HSE run on tetragonal Ta₂CoRu₅ [No. 139] (remark: without LO-TO splitting) finished: highest phonon wavenumber at q = 0 (without LO–TO splitting) = 252 cm⁻¹
PBEsol+U run on monoclinic MnV₃(PO₄)₄ [No. 6] (remark: without LO-TO splitting) finished: highest phonon wavenumber at q = 0 (without LO–TO splitting) = 1175 cm⁻¹
r²SCAN run on tetragonal Ba₂ZnF₆ [No. 139] (remark: has imaginary modes; without LO-TO splitting) finished: highest phonon wavenumber at q = 0 (without LO–TO splitting) = 475 cm⁻¹
HSE run on hexagonal V₂GaGe [No. 194] (remark: without LO-TO splitting) finished: highest phonon wavenumber at q = 0 (without LO–TO splitting) = 348 cm⁻¹
SevenNet-0 (machine-learned potential) run on orthorhombic CsMgAgSe₂ [No. 67] (remark: without LO-TO splitting) finished: highest phonon wavenumber at q = 0 (without LO–TO splitting) = 271 cm⁻¹
r2SCAN+D3(BJ) run on monoclinic Ge₃S₄Se₂ [No. 12] (remark: without LO-TO splitting) finished: highest phonon wavenumber at q = 0 (without LO–TO splitting) = 375 cm⁻¹
r²SCAN run on tetragonal LaCrAsO [No. 129] (remark: without LO-TO splitting) finished: highest phonon wavenumber at q = 0 (without LO–TO splitting) = 431 cm⁻¹
GGA-PBEsol run on tetragonal Ba₂CaRuSe₆ [No. 87] (remark: without LO-TO splitting) finished: highest phonon wavenumber at q = 0 (without LO–TO splitting) = 255 cm⁻¹